First-principles data

ScZr2N3 (Immm), spin-orbit: if heavy by r2SCAN → logarithmic mean energy of the phonons that couple in r2SCAN, with any correction for spin-orbit coupling 36.9 meV, London penetration depth without defects in r2SCAN, with any correction for spin-orbit coupling 35 nm, coherence length without defects in r2SCAN, with any correction for spin-orbit coupling 241 nm, spread of the superconducting gap over the Fermi surface in r2SCAN, with any correction for spin-orbit coupling 54 %, product of λ and the phonons' mean square energy in r2SCAN, with any correction for spin-orbit coupling 1035 meV²
Pd$_3$S$_2$ (R32, No. 155), spin-orbit: if heavy by r2SCAN → logarithmic mean energy of the phonons that couple in r2SCAN, with any correction for spin-orbit coupling 17.1 meV, product of λ and the phonons' mean square energy in r2SCAN, with any correction for spin-orbit coupling 151 meV²